DFT results

Calculations on RbAuI2Br2 [P21/c] with r2SCAN+rVV10 yield an electrons per atom (filled shells, Br 4p) of 5.4 and a band centre from the valence band top (filled shells, Br 4p) of -1.98 eV.

Calculations on tetragonal SnGa$_2$Pd$_9$ [P4/mmm] with DFT-r2SCAN yield an electrons per atom (filled shells, Sn 5s) of 1.4, a band centre from the Fermi level (filled shells, Sn 5s) of -7.60 eV, an electrons per atom (filled shells, Sn 5p) of 2.4 and a band centre from the Fermi level (filled shells, Sn 5p) of -4.23 eV.

With DFT-r2SCAN, we obtain for orthorhombic Ag$_3$PO$_4$ [Pmn2$_1$] an electrons per atom (filled shells, Ag 4d) of 9.9, a band centre from the valence band top (filled shells, Ag 4d) of -2.05 eV, an electrons per atom (filled shells, P 3p) of 1.1, a band centre from the valence band top (filled shells, P 3p) of -6.00 eV, an electrons per atom (filled shells, O 2p) of 5.1 and a band centre from the valence band top (filled shells, O 2p) of -3.88 eV.

Calculations on orthorhombic GaZnNi [Pmmm] with DFT-r2SCAN yield an electrons per atom (filled shells, Ga 4p) of 2.6 and a band centre from the Fermi level (filled shells, Ga 4p) of -4.05 eV.